DFT results

compound	space group	method	volume-normalised absorption cross-section of a small spherical particle in water over 400–700 nm [μm²/μm³]	volume-normalised absorption cross-section of a small spherical particle in water over 700–1350 nm [μm²/μm³]
Ca2Cu3Ga4Si	P-4m2	DFT (r2SCAN)	17	6.6